Calculations on TiBaSi₂O₇ (C2, monoclinic) with DFT (r2SCAN) yield a computed Eg (direct) of 3.05 eV. Calculations on silver gold gallium oxide (AgAuGa₂O₄) (P-6m2, hexagonal) with DFT (r2SCAN) yield a computed VBM–CBM gap of 0.08 eV. Calculations on YRh3P (I4mm) with DFT (r2SCAN) yield a G of 56.8 GPa, a Young's modulus E of 154 GPa, a Poisson's coefficient ν of 0.36, a D_calc of 8.71 g/cc, a bulk modulus B of 181 GPa and a universal anisotropy factor AU of 0.48. Calculations on C9H5N (P-1) (-0.75% biaxial strain in the (001) plane) with HLE16 (remark: doubtful) yield an electron band mass of 3.87 m_e. Calculations on NiRh3Ir12 (P4/mmm) with DFT (r2SCAN) yield an average volume of nickel atoms by Bader partitioning of 9.5 Å^3, an average volume of rhodium atoms by Bader partitioning of 12.6 Å^3 and an average volume of iridium atoms by Bader partitioning of 14.6 Å^3. Calculations on C18H20CuN6O14 (P-1) with r2SCAN+rVV10 shifted to the HSE06 gap yield an index of refraction at 38° to the b-axis for a wavelength of 589 nm of 1.54, a n (λ = 589 nm, E at 44° to a) of 1.94 and an index of refraction at 589 nm for light polarized 43° from the c-axis of 2.25. Calculations on C4H17B11 (P21/m) with r2SCAN+rVV10 yield a Pugh's ductility index (B/G) of 1.99, a longitudinal sound velocity of 3.90 km s⁻¹, a transverse elastic wave velocity vt of 2.14 km s⁻¹, an average sound velocity of 2.38 km s⁻¹, a Debye temperature TD of 348 K and a κL,min of 1.1 W/mK. With r2SCAN with spin–orbit coupling, we obtain for lead mercury uranium oxide (PbHg₂UO₆) (R-3, rhombohedral) a spin-splitting energy ΔE (VB) of 0.00 meV, a linear-in-k valence-band spin-splitting parameter of 0.00 eV Å, a spin-orbit-induced spin splitting in the conduction band of 0.00 meV and a k-linear conduction-band spin-splitting coefficient of 0.00 eV Å.